Compound  Symmetry  Theory  Position of the strongest infrared absorption band [cm^-1]  Band strength A of the most intense IR absorption [km/mol]  IR intensity summed over all modes [km/mol]  Maximum polar-mode LO frequency ω_LO [cm^-1]
monoclinic CaZnSiO₄·H₂O  Cc  r2SCAN  2987  1495  8713  3328